According to hybrid DFT (HSE06), Bi₂ZnTiO₆ [R3] has a conventional cell volume (hexagonal axes) of 387.6 Å³ and a number of formula units Z of 3.
At the r2SCAN+rVV10 level, C₂₆H₃₄O₈ [P1] shows a unit cell volume (Z = 1) of 561.7 Å³ and a volume per atom of 8.260 Å³.
At the DFT (PBEsol) level, rutile MoO₂ shows a volume of the conventional unit cell of 67.31 Å³ and a number of formula units Z of 2.
At the r2SCAN+D4 level, (NH₂S₂Cl)₂(S₂Cl₂)(Cl₂)₂ [C2] shows a volume of the conventional unit cell (40 atoms) of 874.4 Å³.
According to DFT (r2SCAN), Zr₂TiN [R-3m] has a volume of the unit cell (hexagonal axes, Z = 3) of 204.1 Å³.
According to hybrid DFT (HSE06), Ca₁₆N₈TeF₇ [P-1] has a cell volume of 544.0 Å³ and a number of formula units Z of 1.
According to DFT (PBEsol), Co₄Rh₅Pt [Amm2] has a unit cell volume (Z = 2) of 254.4 Å³ and a volume per atom of 12.72 Å³.
According to MACE-MPA-0 (machine-learned potential), Ca₂LiPt₄Ge₃ [P-4m2] has a unit-cell volume of 187.6 Å³, a number of formula units Z of 1 and a volume per atom of 18.76 Å³.